Calculated properties

Compound, Symmetry, Case, Method, Result
Ca2Rh3Si, R-3m, -, r2SCAN, net moment 0.00 μB/atom
KVCl4, I41/amd, -, r2SCAN+U+rVV10 shifted to the HSE06 gap, refractive index at long wavelengths 1.63; electronic permittivity 2.66; refractive index at 589 nm 1.66; birefringence at long wavelengths 0.035; birefringence at 589 nm 0.040; Abbe number 25
KThIr3Si2B, P4/nmm, -, r2SCAN+rVV10, energy of formation -0.78 eV/atom
KLi3Al4Se6, C2/m, (021) surface, r2SCAN+rVV10, surface energy 0.53 J/m2